{"compound": "arsenopyrite-type RuAsS", "system": "conduction-band electrons", "method": "HSE06+SOC", "maximum power factor divided by relaxation time at 300 K [×10¹⁰ W/(m K² s)]": 7.7, "maximum power factor divided by relaxation time at 600 K [×10¹⁰ W/(m K² s)]": 27, "maximum power factor divided by relaxation time at 900 K [×10¹⁰ W/(m K² s)]": 45}
{"compound": "orthorhombic LaYO3 (001)/cubic Rb2Te (110)", "method": "r2SCAN+rVV10 with HSE06 band edges", "valence band offset E_v(LaYO3) − E_v(Rb2Te) [eV]": -1.15, "conduction band offset E_c(LaYO3) − E_c(Rb2Te) [eV]": 2.69}
{"compound": "rhombohedral TlRbS", "space_group": "R3m", "method": "r2SCAN+D3(BJ)-ATM", "formation energy [eV per atom]": -0.90}
{"compound": "K2AlF5", "space_group": "P4/mmm", "method": "DFT-r2SCAN", "formation energy [eV per atom]": -3.52}
{"compound": "tetragonal CdHg4Se5", "space_group": "I-4m2", "method": "DFT-HSE06", "computed energy gap [eV]": 0.12}
{"compound": "rhombohedral BiPr3O6", "space_group": "R-3", "method": "DFT-r2SCAN", "formation energy [eV per atom]": -2.96}
{"compound": "hexagonal AuV2Ta2C3", "space_group": "P6_3/mmc", "method": "DFT-r2SCAN", "DOS(E_F) [per eV per atom]": 0.63}
{"compound": "monoclinic MnCuSrS3", "space_group": "P2_1/m", "method": "DFT-r2SCAN", "size of the Cu NMR quadrupolar coupling C_Q [MHz]": 8.69, "highest nuclear quadrupole resonance frequency of copper [MHz]": 4.40, "Mn-site V_zz [×10²¹ V/m²]": -1.64, "Mn-site field-gradient asymmetry parameter": 0.80, "size of the Mn NMR quadrupolar coupling C_Q [MHz]": 13.1, "highest nuclear quadrupole resonance frequency of manganese [MHz]": 3.57}
{"compound": "monoclinic TcCu2CsI8", "space_group": "C2/m", "method": "r2SCAN+U+rVV10", "average Bader volume per Cs atom [Å^3]": 41.8, "average Bader volume per Cu atom [Å^3]": 16.3, "average Bader volume per Tc atom [Å^3]": 16.1, "average Bader volume per I atom [Å^3]": 42.6}
{"compound": "triclinic In2ZnSeS3", "space_group": "P1", "system": "T = 600 K", "method": "r2SCAN+rVV10", "intragranular κ_lat along the a axis (grain size 100 nm) [W m-1 K-1]": 1.8, "κ_L along b in a single 100 nm grain [W m-1 K-1]": 1.8, "lattice thermal conductivity along the c axis within a single 100 nm grain [W m-1 K-1]": 2.1}
{"compound": "trigonal TlAs2O6", "space_group": "P-31m", "method": "r2SCAN shifted to the HSE06 gap", "refractive index in the long-wavelength limit": 2.04, "clamped-ion dielectric permittivity ε(∞)": 4.14, "refractive index at 589 nm": 2.13, "Δn(λ → ∞)": 0.053, "optical anisotropy Δn (589 nm)": 0.126, "E_onset (direct absorption, α = 1/μm) [eV]": 2.59}
{"compound": "a-Al2O3", "system": "oxygen vacancy, site-averaged, electron reservoir at the VBM and atomic reservoir of O2 molecules", "method": "DFT-r2SCAN", "remark": "the same calculation in HSE06 failed its lab check; a learned potential made the glass", "defect formation enthalpy in charge state +2 [eV]": 0.11, "defect formation enthalpy in charge state +1 [eV]": 3.62, "defect formation enthalpy in charge state 0 [eV]": 6.22, "defect formation enthalpy in charge state -1 [eV]": 11.00, "defect formation enthalpy in charge state -2 [eV]": 15.27}
{"compound": "hexagonal BaZnCO3F2", "space_group": "P6_3/m", "system": "oxygen-site nitrogen, in the growth regime where the defect forms most readily", "method": "r2SCAN with HSE06 band edges", "remark": "further charges may be stable", "ΔE_f(q = 0) with the Fermi energy at the VBM [eV]": 3.05, "ΔE_f(q = -1) with the Fermi energy at the VBM [eV]": 5.87}
{"compound": "cubic RuCoScY", "space_group": "F-43m", "method": "r2SCAN+SOC", "orbital magnetic moment of scandium with spins along [1 −1 1] [Bohr magnetons]": -0.003, "orbital magnetic moment of cobalt with spins along [1 −1 1] [Bohr magnetons]": 0.048, "orbital magnetic moment of ruthenium with spins along [1 −1 1] [Bohr magnetons]": -0.003, "orbital magnetic moment of scandium with spins along [110] [Bohr magnetons]": -0.002, "orbital magnetic moment of cobalt with spins along [110] [Bohr magnetons]": 0.049, "orbital magnetic moment of ruthenium with spins along [110] [Bohr magnetons]": 0.002}
{"compound": "Pt2S3", "space_group": "R-3m", "method": "optB86b-vdW", "net spin moment [Bohr magnetons per atom]": 0.00}
{"compound": "SrYAl3O7", "space_group": "Cmm2", "method": "DFT-r2SCAN", "density of states effective mass for electrons [m₀]": 0.48, "CB effective density of states at 300 K [per cm³]": 8.2e+18, "energy difference between the first and second conduction bands [eV]": 0.96, "hole effective mass m_h* [m₀]": 5.9, "DOS effective mass m*_DOS (holes) [m₀]": 8.0, "valence band effective density of states N_v at 300 K [per cm³]": 5.6e+20}